Computed values

MoMn2B4 (Immm), neutral B-on-Mn antisite, 35-atom cell
functional: HISS
density of states within about 0.4 eV of the Fermi level: 0.192 states/eV per atom
spin polarisation near the Fermi level: -6.74 %
net spin moment of the cell: 25.81 μB
largest spin moment on one atom: 3.274 μB

monoclinic zirconium oxide (P21/c, No. 14), Ta(Zr)–V(Zr) pair
functional: r2SCAN meta-GGA
remark: the host may rearrange around Ta_Zr–v_Zr(0)
transition level above valence band (0/-3): 1.05 eV

CuCoAlSe4 (P4122), at 300 K
functional: r2SCAN meta-GGA
remark: metallic, and in good metals electrons carry most of the heat; the lattice part leaves out scattering by electrons, so may be too high
lattice thermal conductivity (a): 7.5 W/(m K)
lattice thermal conductivity (b): 7.5 W/(m K)
lattice thermal conductivity (c): 8.0 W/(m K)

monoclinic sodium magnesium copper selenide NaMgCuSe2 (P2/c, No. 13)
functional: MACE-MPA-0 (machine-learned potential)
lowest optical phonon at the zone centre (negative if imaginary): -42.63 cm⁻¹

orthorhombic Hf4C2As (Cmcm, No. 63)
functional: r2SCAN meta-GGA
states at the Fermi level per eV per atom of its element (Hf 5d): 0.38
states at the Fermi level per eV per atom of its element (C 2p): 0.055
states at the Fermi level per eV per atom of its element (As 4s): 0.006
states at the Fermi level per eV per atom of its element (As 4p): 0.033

K2Dy(CO3)(PO4) (P21/m)
functional: r2SCAN shifted to the HSE06 gap
refractive index at long wavelengths: 1.54
electronic permittivity: 2.37
refractive index at 589 nm: 1.55
birefringence at long wavelengths: 0.069
birefringence at 589 nm: 0.072
Abbe number: 66

NbTi2O6 (P312)
functional: r2SCAN meta-GGA
density: 4.896 g/cm³
mean distance from the Nb site to its 6 nearest neighbours: 2.004 Å

tetragonal sodium tetrahydroborate (NaBH4) (P42/nmc, No. 137), Ge(B) center
functional: HSE06 hybrid DFT
transition level above valence band (+1/-1): 5.10 eV
transition level below conduction band (+1/-1): 2.52 eV

monoclinic potassium indium sulfide KInS2 (C2, No. 5)
functional: TM
theoretical band gap: 2.5 eV

monoclinic titanium aluminum antimonide Ti8AlSb2 (C2/m, No. 12)
functional: r2SCAN meta-GGA
resistivity times mean free path along worst axis: 52.0 ×10⁻¹⁶ Ω m²

amorphous 35.1Al2O3·47.3SiO2·17.6HfO2
functional: r2SCAN+rVV10
remark: a learned potential made the glass
Cahill-Pohl minimum thermal conductivity at 300 K: 1.1 W/(m K)
Cahill-Pohl minimum thermal conductivity at high temperature: 1.3 W/(m K)
longitudinal speed of sound: 6.09 km/s
transverse speed of sound: 3.39 km/s

monoclinic copper vanadium telluride CuV2Te4 (C2/m, No. 12)
functional: HSE06 hybrid DFT
density of states within about 0.2 eV of the Fermi level: 0.280 states/eV per atom
spin polarisation near the Fermi level: 0.81 %
largest spin moment on one atom: 2.195 μB

triclinic LiInI4O12 (P-1, No. 2)
functional: PET-MAD-S 1.6+D3(BJ) (machine-learned potential)
volume: 15 Å³/atom

AgAuPdSn (P3m1)
functional: TM
density of states within about 0.2 eV of the Fermi level: 0.332 states/eV per atom
mean Fermi velocity: 7.090 10⁵ m/s

tetragonal Ti2Pt2CuPdAu2 (P-4m2, No. 115), 1 + 1 superlattice
functional: DFT (PBEsol)
density of states within about 0.4 eV of the Fermi level: 0.596 states/eV per atom

monoclinic magnesium plutonium oxide MgPuO4 (P21/c, No. 14)
functional: r2SCAN+U
other spins edge below the valence band top: 0.56 eV
other spins edge above the conduction band bottom: 0.88 eV

CaMg3O4 (Cmmm)
functional: r2SCAN meta-GGA
vibrational free energy (50 K): 67 meV/atom
vibrational free energy (100 K): 66 meV/atom
vibrational free energy (200 K): 60 meV/atom
vibrational free energy (298 K): 48 meV/atom
vibrational free energy (600 K): -28 meV/atom
vibrational free energy (1000 K): -185 meV/atom

orthorhombic yttrium silver selenide YAgSe2 (P212121, No. 19), (001)-oriented surface, 20.4 Å film
functional: DFT (PBEsol)
surface electron affinity: 4.8 eV

Ga4Se3S (P63mc), -2.4% uniaxial strain along [1-100]
functional: r2SCAN+D3(BJ)
hole mass (harmonic mean over directions): 0.369 m_e
energy relative to the unstrained cell: 4.530 meV/atom
uniaxial stress, positive in tension: -2.503 GPa

orthorhombic yttrium orthovanadate (YVO4) (Cmcm, No. 63), Y(i) center, in the growth that favours it most
functional: r2SCAN with HSE06 band edges
remark: further charges may be stable
formation energy with Fermi level in mid gap: -0.69 eV

monoclinic SrFe3(P2O7)2 (P21/c, No. 14)
functional: r2SCAN+U
elastic constant (C46): -3.1 GPa

monoclinic cesium sodium thallium chloride CsNa2Tl3Cl6 (C2/m, No. 12)
functional: r2SCAN+rVV10 shifted to the HSE06 gap
onset of direct absorption at 1 per μm: 4.31 eV
theoretical onset above band gap: 0.16 eV
onset of direct absorption at 10 per μm: 5.06 eV
direct absorption at 589 nm: 0.00 per μm
efficiency of an ideal solar cell 0.5 μm thick by direct absorption: 0.0 %

rhombohedral sodium zirconium iodide Na2ZrI6 (R-3, No. 148)
functional: r2SCAN+rVV10
energy above hull: 0.0 meV/atom
cohesive energy: 3.13 eV/atom
density: 4.41 g/cm³
formation energy with spin-orbit coupling: -1.231 eV/atom

orthorhombic niobium iridium sulfide NbIrS4 (Pmn21, No. 31)
functional: r2SCAN with spin–orbit coupling
remark: The undoped crystal's own electrons and holes change the coefficient by 10 μV/K or more up to 10¹⁸ per cm³ at 300 K, up to 10²⁰ at 600 K and up to 10²⁰ at 900 K, and the second set's often at heavier doping and lower temperature too. Those values, of which some even have their sign reversed, hang on the gap, and on giving electrons and holes the same relaxation time. r2SCAN usually makes a gap too narrow. HSE06 gives these bands a gap of 0.85 eV
undoped conductivity over relaxation time (300 K): 0.0039 ×10¹⁸ per Ω m s
undoped conductivity over relaxation time (600 K): 0.32 ×10¹⁸ per Ω m s
undoped conductivity over relaxation time (900 K): 1.6 ×10¹⁸ per Ω m s